| crystal | symmetry | theory | result |
|---|---|---|---|
| Sr14Sn3As12 | R3 | r2SCAN+rVV10 | conventional cell volume (hexagonal axes) 2550 Å³; number of formula units Z 3 |
| orthorhombic tin monoselenide | Pnma | r2SCAN0 | conventional cell volume (Z = 4) 226.5 Å³; volume per atom 28.31 Å³ |